Simulation summary

Q: What does r2SCAN+rVV10 give for Ba2ScZrS6 [P21/c]?
A: The ħω_p is 1.73 eV, the rms band velocity at the Fermi level is 1.86 ×10⁵ m/s, the electrical resistivity times electron MFP is 32.1 ×10⁻¹⁶ Ω m², the lowest free-carrier plasma energy is 1.71 eV, the maximum plasma energy ħω_p is 1.75 eV and the ρλ product along the best axis is 30.5 ×10⁻¹⁶ Ω m².

Q: What does r²SCAN give for Ti4O [Pmmm]?
A: The ħω_p is 2.96 eV, the rms band velocity at the Fermi level is 2.66 ×10⁵ m/s, the electrical resistivity times electron MFP is 16.2 ×10⁻¹⁶ Ω m², the lowest free-carrier plasma energy is 1.99 eV, the maximum plasma energy ħω_p is 3.76 eV and the ρλ product along the best axis is 10.8 ×10⁻¹⁶ Ω m².